{"formula": "LuOBr", "sg": "R-3m", "xc": "HSE06+D3", "unit cell volume (hexagonal axes) [Å³]": 345.8, "number of atoms in the cell": 18, "volume per atom [Å³]": 19.21}
{"formula": "TiRu3Si2", "sg": "P4/mmm", "xc": "r²SCAN", "unit cell volume [Å³]": 78.18, "number of formula units Z": 1}
{"formula": "ThTaN2", "sg": "Pnma", "xc": "r²SCAN", "unit cell volume [Å³]": 220.6, "number of formula units Z": 4, "volume per atom [Å³]": 13.79}
{"formula": "HfGe", "sg": "Cmcm", "xc": "r2SCAN+SOC", "unit cell volume (8 atoms) [Å³]": 144.6}